| compound | symmetry | theory | HSE06 refractive index | Δn (HSE06) |
|---|---|---|---|---|
| Na2Li3(N3)5 | C2/m | HSE06, on the structure from r2SCAN, of the electrons alone, at long wavelengths | 1.601 | 0.484 |
| monoclinic BrClCsF | Cm | HSE06, on the structure from r2SCAN, of the electrons alone, at long wavelengths | 1.651 | 0.381 |
| calcite BLuO₃ | - | HSE06, on the structure from r2SCAN, of the electrons alone | 1.765 | 0.079 |
| orthorhombic BeN₂Zr | Pnma | HSE06, on the structure from r2SCAN, of the electrons alone, at long wavelengths | 2.622 | 0.210 |
| monoclinic O₅Sr₃ | C2/m | HSE06, on the structure from r2SCAN, of the electrons alone, at long wavelengths | 1.761 | 0.081 |